Compound  Space group  Theory  Computed band gap [eV]
Be2ZnCdSe4  I-4  mBEEF  2.91
Ba5Mg  #123  HSE06  0.00